First-principles data

At the r²SCAN+U level, MnCsBr4 (space group C2221) shows a volume of the unit cell of 1013 Å³, a number of atoms in the cell of 24 and a volume per atom of 42.21 Å³. According to revPBE, MnGeP2 (space group I-42d) has a unit cell volume of 334.7 Å³ and a number of formula units Z of 4. At the HSE06 level, kesterite SnCu2BeS4 shows a unit cell volume of 297.3 Å³ and a number of atoms in the cell of 16. At the HSE06+D3 level, C2H8CdI2N4S2 (space group P21/c) shows a cell volume V (Z = 4) of 1217 Å³.